orthorhombic NbRuPdCu [Pmmm]
functional: DFT (LDA)
volume per atom: 13.7 A^3/atom

monoclinic Tl2Cu6SeS3 [Cm]
functional: DFT-r2SCAN
volume per atom: 18.5 A^3/atom

monoclinic Zn2Y2Cu2As3P [Cm], +1% equibiaxial strain in (001)
functional: DFT-PBEsol
volume per atom: 18.6 A^3/atom

AlZr4InC2 [P-6m2]
functional: DFT (LDA)
volume per atom: 17.2 A^3/atom